formula, symmetry, theory, remark, result
AgCuCdSiTe4, I-4, r2SCAN+rVV10, -, energy relative to the most stable decomposition products 7 meV/atom
Cr2V2O2(BO4)(PO4), C2, r²SCAN, -, energy relative to the most stable decomposition products 38 meV/atom
Cu3FeRh4O9, P-6m2, r2SCAN+U, -, energy relative to the most stable decomposition products 17 meV/atom
K3Y2Sc4Ni4Bi5Se2, R3m, r2SCAN+rVV10, with spin-orbit coupling, energy relative to the most stable decomposition products 72 meV/atom
BiZn24Ga23O24N24, Cm, r²SCAN, with spin-orbit coupling, energy relative to the most stable decomposition products 97 meV/atom
Bi2Mn2O3S2, I4/mmm, r2SCAN+rVV10, with spin-orbit coupling, energy relative to the most stable decomposition products 114 meV/atom
ErIr2Al3, P6/mmm, r²SCAN, -, energy relative to the most stable decomposition products 43 meV/atom; electronic density of states at the Fermi level N(EF) 0.48 per eV per atom
CoSn2O2F3, P2_1/c, r2SCAN+U+rVV10, -, energy relative to the most stable decomposition products 56 meV/atom
BiSnO2Br, I4mm, HSE06+D3, with spin-orbit coupling, energy relative to the most stable decomposition products 111 meV/atom
BiCuO2, P21/m, r²SCAN, with spin-orbit coupling, energy relative to the most stable decomposition products 53 meV/atom
NiCu2GeP4, P1, r2SCAN+rVV10, -, energy relative to the most stable decomposition products 59 meV/atom; electronic density of states at the Fermi level N(EF) 0.25 per eV per atom
RaPbDyTaO6, P21/c, r²SCAN, -, energy relative to the most stable decomposition products 29 meV/atom
MoRh8, P-6m2, r²SCAN, -, energy relative to the most stable decomposition products 28 meV/atom; electronic density of states at the Fermi level N(EF) 1.19 per eV per atom
Sn3O4, P42/mbc, r²SCAN, with spin-orbit coupling, energy relative to the most stable decomposition products 42 meV/atom
Si39BC39As, P1, r²SCAN, -, energy relative to the most stable decomposition products 38 meV/atom
Sc2GaTiO5, Cm, r2SCAN+U, -, energy relative to the most stable decomposition products 43 meV/atom
Lu3O4, P-1, r²SCAN, -, energy relative to the most stable decomposition products 54 meV/atom; electronic density of states at the Fermi level N(EF) 0.01 per eV per atom
Ni2SnRuO6, P2_1/m, r2SCAN+U+rVV10, -, energy relative to the most stable decomposition products 61 meV/atom; electronic density of states at the Fermi level N(EF) 0.13 per eV per atom
CoSb2S2O4F12, P-1, r2SCAN+U+rVV10, -, energy relative to the most stable decomposition products 20 meV/atom